DFT results

compound & space group & system & method & phonon cutoff energy [meV] \\
\hline
Al$_4$ZrHf & F$\bar{4}$3m & - & PBEsol+SOC & 61 \\
Sc3Sb2Te & Immm & - & r2SCAN & 28 \\
Al$_2$ZnO$_4$ spinel & Fd$\bar{3}$m & free holes & PBEsol on HSE06 bands & 103 \\
Sn$_2$ZnLu & P4/nmm & - & PBEsol+SOC & 22 \\
Sn$_4$AuNi$_2$ & R$\bar{3}$m & - & PBEsol+SOC & 26 \\
GaCaN & P4/nmm & - & r2SCAN & 91 \\
Al$_4$NiY & Cmcm & - & r2SCAN & 52 \\
ZnO & F-43m & holes & PBEsol on HSE06 bands+SOC & 71 \\
InZn$_2$Rh$_4$Hf & P4/mmm & - & PBEsol+SOC & 30 \\
GaCa & Cmcm & - & r2SCAN & 26 \\
Mo$_5$Nb & Cmmm & - & r2SCAN & 34 \\
AuCu3-type Pd$_3$Sc & - & - & r2SCAN & 27 \\
Sb$_2$AsTe & R$\bar{3}$m & - & PBEsol+SOC & 18 \\
TiP-type HfP & - & - & PBEsol+SOC & 51 \\
Nb$_3$Ba$_4$O$_{10}$ & I4/mmm & - & r2SCAN & 82 \\